Task: estimate the r²SCAN+rVV10 result for Cs2LaCuCl6 (Fm-3m).
Answer: hull distance 52 meV/atom, cohesive energy Ec 3.97 eV per atom and volumetric mass density 3.85 g/cm3

Q: What does r²SCAN+rVV10 give for RaSb2Cl12 (P1)?
A: The hull distance is 0.0 meV/atom, the cohesive energy Ec is 2.87 eV per atom, the volumetric mass density is 3.50 g/cm3 and the ΔEf with SOC is -1.335 eV per atom.

Task: estimate the r²SCAN+U result for MoIn2SbO8 (Cmmm).
Answer: hull distance 6 meV/atom, volumetric mass density 6.54 g/cm3 and ΔEf with SOC -1.885 eV per atom

Q: What does r²SCAN+rVV10 give for K3Mg2PuCl9 (C2/m)?
A: The hull distance is 80 meV/atom, the cohesive energy Ec is 3.68 eV per atom, the volumetric mass density is 2.95 g/cm3 and the ΔEf with SOC is -2.199 eV per atom.

Q: What does r2SCAN give for Li4ThU3Se8 (R-3m)?
A: The hull distance is 34 meV/atom, the cohesive energy Ec is 4.66 eV per atom, the volumetric mass density is 6.84 g/cm3 and the ΔEf with SOC is -1.587 eV per atom.

Task: estimate the r2SCAN result for Ba2Sr5Ca (Pbam).
Answer: hull distance 6 meV/atom, cohesive energy Ec 1.90 eV per atom and volumetric mass density 2.73 g/cm3

Task: estimate the r2SCAN result for CuS3Br (Pmna).
Answer: hull distance 42 meV/atom, cohesive energy Ec 2.98 eV per atom and volumetric mass density 3.51 g/cm3

Q: What does r²SCAN+U give for WVO4 (I41md)?
A: The hull distance is 22 meV/atom and the volumetric mass density is 7.57 g/cm3.

Task: estimate the r²SCAN+rVV10 result for Sn3PtS8 (R-3m).
Answer: hull distance 15 meV/atom, cohesive energy Ec 3.94 eV per atom, volumetric mass density 4.97 g/cm3 and ΔEf with SOC -0.506 eV per atom

Task: estimate the r²SCAN+rVV10 result for ordered SnSe0.75S0.25 (Pm).
Answer: hull distance 3 meV/atom, cohesive energy Ec 3.62 eV per atom, volumetric mass density 5.81 g/cm3 and ΔEf with SOC -0.476 eV per atom

Q: What does r²SCAN+rVV10 give for Cu2InGaTe4 (I-4)?
A: The hull distance is 4 meV/atom, the cohesive energy Ec is 3.32 eV per atom, the volumetric mass density is 6.02 g/cm3 and the ΔEf with SOC is -0.315 eV per atom.

Q: What does r²SCAN+rVV10 give for C9H13NO5 (P-1)?
A: The hull distance is 268 meV/atom, the cohesive energy Ec is 4.60 eV per atom and the volumetric mass density is 1.48 g/cm3.